When the interface between ErSi and AlSb(001) is calculated with r²SCAN with HSE06 band edges (remark: this method failed a lab check: a barrier's change between two contacts on one III–V crystal; this method failed a lab check: a barrier's change between two nitrides or other such compounds on Si or Ge; 4f levels left out), the electron barrier is 0.92 eV and the hole barrier is 0.65 eV. We ran r²SCAN on Hf$_{2}$BC in Cmcm, orthorhombic and found that its states at the Fermi level per eV per atom of its element (Hf 5d) is 0.42, its states at the Fermi level per eV per atom of its element (B 2p) is 0.095 and its states at the Fermi level per eV per atom of its element (C 2p) is 0.12. When Si$_{0.74}$Mg$_{0.2}$P$_{0.06}$O$_{x}$ glass is calculated with r²SCAN+rVV10 (remark: a learned potential made the glass), the density is 2.366 g/cm³, the Young's modulus is 68.817 GPa, the mean coordination of the cations is 4.110, the mean bond length is 1.705 Å and the formation energy is -2.925 eV/atom. When C$_{14}$H$_{14}$CoN$_{2}$O$_{4}$ in P-1, triclinic is calculated with r²SCAN+rVV10, the energy above hull is 165 meV/atom, the cohesive energy is 5.05 eV/atom and the density is 1.68 g/cm³. When Sr$_{2}$MgIr$_{3}$As$_{4}$ in P-4m2, tetragonal is calculated with r²SCAN, the interband ε2 (0.5 eV) is 53, the interband ε2 (0.75 eV) is 41, the interband ε2 (1 eV) is 29, the interband ε2 (1.25 eV) is 18, the interband ε2 (1.5 eV) is 12 and the interband ε2 (2 eV) is 7.8. We ran r²SCAN on ordered La$_{3}$In$_{0.5}$Ga$_{0.5}$ in P4/mmm, tetragonal and found that its Curie temperature is 49 K and its mean field temperature is 69 K. When Tl2Te2Se3 in C2/m is calculated with r²SCAN+rVV10, the field gradient Vzz (Tl) is 7.83 ×10²¹ V/m², the field gradient's asymmetry (Tl) is 0.30, the field gradient Vzz (Te) is 52.4 ×10²¹ V/m² and the field gradient's asymmetry (Te) is 0.78. When TlP$_{5}$ in Pmc2$_{1}$, orthorhombic is calculated with r²SCAN+SOC (remark: The undoped crystal's own electrons and holes change the coefficient by 10 μV/K or more up to 10¹⁸ per cm³ at 900 K, and the second set's often at heavier doping and lower temperature too. Those values hang on the gap, and on giving electrons and holes the same relaxation time. r2SCAN usually makes a gap too narrow. HSE06 gives these bands a gap of 1.67 eV), the undoped Seebeck coefficient with scattering by density of states (900 K) is -562 μV/K.